DFT results

CdSe [R3m] by DFT (PBEsol) => cell volume (hexagonal axes, Z = 9) 508.4 Å³
CrRh2Ir4 [C2/m] by DFT (r2SCAN) => cell volume V (Z = 6) 582.5 Å³
Cs5Al2F11 [P4mm] by DFT (r2SCAN) => volume of the conventional unit cell (18 atoms) 347.2 Å³
TiWSi4 [F222] by DFT (r2SCAN) => unit-cell volume 327.8 Å³, number of atoms in the cell 24
HfTaNbZrO8 [Cmm2] by DFT (PBE) => unit cell volume 300.3 Å³, number of formula units Z 2, volume per atom 12.51 Å³
KTlS2 [I4/mcm] by DFT-LDA => unit cell volume (16 atoms) 386.3 Å³
ordered Ta0.25Nb0.75O2F [Pmm2] by DFT (r2SCAN) => volume of the conventional unit cell 243.5 Å³, number of atoms in the cell 16
Co3Rh5 [P4/mmm] by DFT (PBEsol) => cell volume (Z = 1) 99.05 Å³, volume per atom 12.38 Å³